Calculated properties

| crystal | space group | case | theory | result |
|---|---|---|---|---|
| 4H-silicon carbide | - | Be_Si, 2b site (1/3, 2/3, 0.25) | HSE06 hybrid DFT | emission linewidth at 300 K for electron capture by the -1 charge state 0.56 eV |
| CuCdGaS3 | Cm | Si on Ga's site | HSE06 hybrid DFT | donor level (+1/0) above E_v 1.39 eV; donor level (+1/0) below E_c 0.02 eV |